DFT results

LaFe2PN [Cmcm]; GGA-PBEsol; unit cell volume (20 atoms) 261.6 Å³
SrIrCd2 [Cm]; MACE-MPA-0 (machine-learned potential); conventional cell volume (8 atoms) 209.2 Å³; volume per atom 26.15 Å³
CdMg₃O₈Zn₄ [Pm, No. 6]; GGA-PBE; volume of the conventional unit cell 204.3 Å³; number of formula units Z 1
Al₆NiRh₃ [Amm2, No. 38]; GGA-PBEsol; conventional cell volume (20 atoms) 268.1 Å³
NaScSe2 [R-3m]; GGA-PBEsol; unit-cell volume (hexagonal axes) 270.0 Å³; number of formula units Z 3
Co4NiSi10 [C2/m]; r²SCAN; unit cell volume 376.8 Å³; number of atoms in the cell 30
AlGa₃P₃Sb [R3m, No. 160]; GFN1-xTB (tight binding); unit cell volume (hexagonal axes) 561.0 Å³; number of formula units Z 3
tungsten mononitride (WN) [P6₃mc, No. 186]; MACE-MPA-0 (machine-learned potential); volume of the conventional unit cell (4 atoms) 48.10 Å³
lead hafnium oxide (PbHfO₃) [Ima2, No. 46]; GGA-PBE; cell volume 290.8 Å³; number of formula units Z 4
GaSnTe [C2/m, No. 12]; r2SCAN+D3(BJ); cell volume (Z = 4) 386.5 Å³
Ti2MoCu [P4/mmm]; GGA-PBEsol; volume of the conventional unit cell 58.83 Å³; number of formula units Z 1
simple cubic elemental antimony; PBEsol+D3(BJ); unit cell volume (1 atom) 27.51 Å³
Co₄Pd₅ [I4/mmm, No. 139]; GGA-PBEsol; unit cell volume (Z = 2) 232.1 Å³
As₃W₂ [C2/m, No. 12]; GGA-PBEsol; volume of the unit cell (20 atoms) 342.0 Å³; volume per atom 17.10 Å³
Zr2TaNbN4 [Pmm2]; PET-MAD-S 1.6 (machine-learned potential); cell volume (8 atoms) 90.34 Å³
NaBr2F [P4/mmm]; r2SCAN+D4; conventional cell volume 93.35 Å³; number of atoms in the cell 4
Cs4PbSi3 [P-43n]; HSE; unit cell volume 2738 Å³; number of atoms in the cell 64
LiO₄VY [Pmc2₁, No. 26]; r2SCAN+U; unit cell volume (Z = 4) 289.2 Å³
CdGe₂O₅ [P1̄, No. 2]; r²SCAN; unit cell volume (16 atoms) 179.8 Å³
BaCu2Ge2 [P4/nmm]; r²SCAN; unit-cell volume (Z = 2) 200.3 Å³; volume per atom 20.03 Å³
Sn₆TiW [C2/m, No. 12]; PET-OMat-S (machine-learned potential); unit cell volume (Z = 2) 364.5 Å³
Cl₄CuLa [I4₁/amd, No. 141]; r2SCAN+rVV10; cell volume 642.2 Å³; number of formula units Z 4
Ti5Ru6As [Immm]; MACE-MPA-0 (machine-learned potential); unit cell volume (24 atoms) 343.4 Å³
elpasolite-type AgCs₂F₆K; PET-MAD-S 1.6 (machine-learned potential); unit-cell volume 789.7 Å³; number of formula units Z 4